DFT results

Al5N3PBi (space group R3m) | DFT (PBEsol) | volume of the conventional unit cell (hexagonal axes, 30 atoms) 456.8 Å³
RbLiTa2O6 (space group P4/mmm) | DFT (PBE) | volume of the conventional unit cell 129.0 Å³ | number of atoms in the cell 10
Cr2MgSrO8 (space group I-4m2, #119) | DFT (PBEsol) | unit cell volume (Z = 2) 321.1 Å³
W3LiSe3 (space group Pmna, #53) | r2SCAN meta-GGA | unit-cell volume 622.7 Å³ | number of formula units Z 4
C18H10Se2 (space group P21/c) | r²SCAN+D4 | cell volume 648.3 Å³ | number of formula units Z 2
AuRbI3 (space group C2/m, #12) | PET-OMat-S+D3(BJ) (machine-learned potential) | volume of the conventional unit cell (Z = 4) 794.1 Å³ | volume per atom 39.70 Å³
SrCaLa2CoTe2O12 (space group R3) | MACE-MPA-0 (machine-learned potential) | volume of the conventional unit cell (hexagonal axes) 754.2 Å³ | number of atoms in the cell 57
Zn2TiO4 (space group Imma) | r2SCAN meta-GGA | volume of the conventional unit cell (28 atoms) 301.8 Å³
AlCu2Ni (space group F-43m, #216) | HSE06 hybrid DFT | cell volume (16 atoms) 190.2 Å³ | volume per atom 11.89 Å³
As2Se2S (space group Pnma, #62) | r²SCAN+rVV10 | volume of the unit cell (Z = 4) 469.6 Å³
PbLiCsBr4 (space group P2_1/m, #11) | r²SCAN+rVV10 | cell volume 458.4 Å³ | number of atoms in the cell 14
Al3N2P (space group Imm2, #44) | DFT (PBE) | unit cell volume (12 atoms) 159.9 Å³ | volume per atom 13.32 Å³
Ta2WAu2C2 (space group R3m) | r2SCAN meta-GGA | volume of the conventional unit cell (hexagonal axes, Z = 3) 289.0 Å³
Al2AsPO8 (space group I-4, #82) | MACE-MPA-0+D3(BJ) (machine-learned potential) | volume of the conventional unit cell (48 atoms) 764.2 Å³ | volume per atom 15.92 Å³
w-AlN | DFT (PBE) | unit cell volume 42.51 Å³ | number of atoms in the cell 4 | volume per atom 10.63 Å³
Cd4SSe2Te (space group P4/mmm, #123) | DFT (PBEsol) | conventional cell volume (8 atoms) 183.5 Å³
Nb2ZrHf2N5 (space group Immm, #71) | DFT (PBE) | cell volume V 228.8 Å³ | number of atoms in the cell 20
GaAl3Ag4O8 (space group R-3m, #166) | SevenNet-l3i5 (machine-learned potential) | conventional cell volume (hexagonal axes) 560.7 Å³ | number of formula units Z 3
AlCoMnNb (space group F-43m, #216) | rSCAN | cell volume (16 atoms) 205.5 Å³ | volume per atom 12.84 Å³
SiC5 (space group P3m1, #156) | optB88-vdW | unit cell volume 43.98 Å³ | number of atoms in the cell 6 | volume per atom 7.330 Å³
HfTeO4 (space group Pna2_1, #33) | r2SCAN meta-GGA | cell volume V 319.9 Å³ | number of atoms in the cell 24
AgLuTe2 (space group P3m1, #156) | r²SCAN+rVV10 | volume of the unit cell 121.3 Å³ | number of formula units Z 1 | volume per atom 30.33 Å³
SnPd3O5 (space group C2/c, #15) | r²SCAN+rVV10 | volume of the unit cell 447.5 Å³ | number of formula units Z 4
SrIn7Sn4 (space group P-1) | r2SCAN meta-GGA | volume of the conventional unit cell (Z = 1) 340.8 Å³